## CuMgF6 (R-3)
r2SCAN results
shear elastic modulus: 32.2 GPa
E: 76.7 GPa
transverse contraction ratio: 0.19
volumetric mass density: 3.71 g/cm³
K: 37.5 GPa
universal anisotropy: 3.0

## monoclinic Pd2 Pt1 Sb4 (C2/m)
r2SCAN results
principal EFG component Vzz at the Pd site: -1.61 ×10²¹ V/m²
Pd-site field-gradient asymmetry parameter: 0.79
Pd quadrupolar coupling constant CQ (absolute value): 25.7 MHz
highest NQR transition frequency for Pd: 7.03 MHz

## TlGaTeO6 (P-31c)
r2SCAN results
principal EFG component Vzz at the Te site: 3.24 ×10²¹ V/m²
Te-site field-gradient asymmetry parameter: 0.00
principal EFG component Vzz at the O site: -11.5 ×10²¹ V/m²
O-site field-gradient asymmetry parameter: 0.81
O quadrupolar coupling constant CQ (absolute value): 7.10 MHz
highest NQR transition frequency for O: 1.94 MHz

## monoclinic Cl7 K2 Nb3 O5 (C2/c), (100) slab, K termination above 3 Cl, from the bulk band edges
HSE06 results
surface ionization potential: 7.92 eV

## monoclinic Cu2 S3 Si1 Te1 Zn1 (Cm), 300 K
r2SCAN results
frequency at which the normalised accumulated lattice thermal conductivity reaches 50%: 36 1/cm
frequency at which the normalised accumulated lattice thermal conductivity reaches 90%: 59 1/cm

## amorphous Ta-Si-O (cation ratio Ta:Si = 69:31)
r²SCAN+rVV10 results
remark: a learned potential made the glass; this method failed its lab check; its conductivities tend to be low
harmonic (Allen-Feldman) thermal conductivity at 100 K: 0.343 W m-1 K-1
harmonic (Allen-Feldman) thermal conductivity at 150 K: 0.457 W m-1 K-1
harmonic (Allen-Feldman) thermal conductivity at 200 K: 0.538 W m-1 K-1
harmonic (Allen-Feldman) thermal conductivity at 250 K: 0.599 W m-1 K-1
harmonic (Allen-Feldman) thermal conductivity at 400 K: 0.710 W m-1 K-1
harmonic (Allen-Feldman) thermal conductivity at 500 K: 0.751 W m-1 K-1

## zinc-blende SiGe (F-43m), defect pair of substitutional B on the Si site and O in an interstitial position (B(Si)–O(i)), chemically ordered alloy
HSE06 results
remark: shallow levels aren't counted
only stable charge state: -1 e

## LiGaTeS (I212121)
strained cells' stresses (r²SCAN+rVV10) results
AMSET input longitudinal modulus: 65 GPa

## orthorhombic Co1 Ge2 Hf1 (Pbam)
r2SCAN results
K0: 149 GPa

## Na5Ca2Fe3(PO4)6 (P1)
r²SCAN+U results
magnetic moment per atom: 0.00 μB per atom

## Co5SiB2 (I4/mcm)
r2SCAN results
volumetric mass density: 7.74 g/cm³
formation energy with respect to competing phases: 17 meV atom⁻¹
cohesive energy: 5.34 eV per atom
DOS(EF): 0.35 per eV per atom

## monoclinic Ag1 Al1 Cd1 Te3 (Cm)
r2SCAN results
volume: 32.3 A^3/atom

## orthorhombic O3 Rb2 Ti1 (Cmce)
HSE06 results
calculated band gap: 5.62 eV

## trigonal Ag2 Al3 (P-3m1)
PBEsol results
frequency of the lowest Γ-point optical mode (negative values denote imaginary frequencies): 71.74 1/cm

## AgIn(SO4)2 (C2/m), In vacancy
r²SCAN with HSE06 band edges results
remark: further charges may be stable
number of singly occupied orbitals in the -2 charge state: 1
number of singly occupied orbitals in the -3 charge state: 0.00

## triclinic F1 Li1 O4 P1 V1 (P-1)
r²SCAN+U results
electron effective mass for density of states calculations: 7.5 m_0
effective density of states at the conduction band edge at room temperature: 5.1e+20 cm⁻³
energy offset of the next same-spin conduction band: 0.09 eV
exchange splitting between the conduction band minima of the two spin channels: 1.28 eV
effective mass of holes: 6.5 m_0
hole density-of-states effective mass: 5.0 m_0

## In6AlSb7 (Imm2), neutral Al interstitial, 28-atom cell, from the pure elements
SCAN results
remark: doubtful: it includes the strain energy of another functional's geometry
formation energy: 1.97 eV

## monoclinic Ba1 Ge2 Hf1 O7 (C2)
r2SCAN results
number of 5p electrons per barium atom in filled states: 5.9
occupied Ba 5p band centre relative to the VBM: -9.75 eV
number of 5d electrons per hafnium atom in filled states: 1.7
occupied Hf 5d band centre relative to the VBM: -2.93 eV
number of 4s electrons per germanium atom in filled states: 0.5
occupied Ge 4s band centre relative to the VBM: -6.99 eV

## cubic B6 Y1 (Pm-3m), substitutional Ta on the Y site (Ta(Y)), on 1 of 4 sublattice sites
MACE-MPA-0 (machine-learned potential) results
ΔE_sub: 4.13 eV

## SbBrO2F6 (P2/c)
r²SCAN+rVV10 results
remark: without LO-TO splitting
highest optical phonon frequency at Γ: 1007 1/cm

## trigonal Mn1 O9 Ra3 Ta2 (P-3m1)
r²SCAN+U results
average volume of radium atoms by Bader partitioning: 24.1 Å^3
average volume of manganese atoms by Bader partitioning: 10.0 Å^3
average volume of tantalum atoms by Bader partitioning: 9.1 Å^3
average volume of oxygen atoms by Bader partitioning: 13.2 Å^3

## monoclinic Cd2 O8 Pb3 (C2/m)
PET-OMat-S (machine-learned potential) results
isotropic shear modulus μ (Hill approximation): 27.79 GPa
VRH Young's modulus: 75.22 GPa
Poisson's ratio νH in the Hill approximation: 0.353
isotropic aggregate VP: 3.948 km s⁻¹
polycrystalline transverse sound velocity: 1.880 km s⁻¹
elastic-constant Debye temperature TD: 250.7 K

## rhombohedral B4 Fe3 La1 O12 (R32)
r²SCAN + spin-orbit coupling results
magneto-crystalline anisotropy energy density K_MCA: -0.13 MJ/m³
magnetic anisotropy energy (MAE): -0.055 meV per magnetic atom

## hexagonal Bi3 La1 Mg3 (P6_3/m)
r²SCAN+rVV10 results
occupied Bi 6p band centre relative to the VBM: -1.97 eV

## monoclinic Cs1 P2 Pu1 S7 (P2_1/c)
r²SCAN+rVV10 results
E_hull: 0.0 meV atom⁻¹
cohesive energy: 4.04 eV per atom
volumetric mass density: 3.86 g/cm³
SOC-corrected formation energy: -1.018 eV per atom

## cubic Gd2O3
r2SCAN results
11 component of the elastic stiffness tensor in Voigt notation: 206 GPa
12 component of the elastic stiffness tensor in Voigt notation: 109 GPa
44 component of the elastic stiffness tensor in Voigt notation: 66.7 GPa

## orthorhombic Ag2 Se2 Sn1 Te1 (Cmc2_1), substitutional Eu on the Ag site (Eu(Ag)), in the growth environment that most promotes this defect
r²SCAN+rVV10 with HSE06 band edges results
remark: further charges may be stable
midgap formation energy: 0.73 eV

## orthorhombic Cu1 Si2 Y1 (Cmcm)
r2SCAN results
ΔHf: -0.62 eV per atom

## monoclinic Cu1 P3 W2 (C2/m)
r2SCAN results
real part of the dielectric function at 633 nm: 4.6
Im(ε) at 633 nm: 19

## tetragonal CdZnTe2(100) [zincblende (110)]/monoclinic Ag2SiS3(001) heterojunction
r²SCAN+rVV10 with HSE06 band edges results
VBO (film − the substrate): 1.08 eV
CBO (film − the substrate): 0.11 eV

## amorphous Zr56Hf37La7 oxynitride with 35% N
r²SCAN+rVV10 results
remark: a learned potential made the glass
harmonic phonon specific heat at 100 K: 0.139 J/(g K)
harmonic phonon specific heat at 150 K: 0.209 J/(g K)
harmonic phonon specific heat at 200 K: 0.264 J/(g K)
harmonic phonon specific heat at 250 K: 0.304 J/(g K)
harmonic phonon specific heat at room temperature: 0.333 J/(g K)
harmonic phonon specific heat at 400 K: 0.371 J/(g K)

## monoclinic Br6 K1 Sn1 Tl2 (P2_1/c)
r²SCAN+rVV10 results
principal EFG component Vzz at the Sn site: 0.73 ×10²¹ V/m²
Sn-site field-gradient asymmetry parameter: 0.55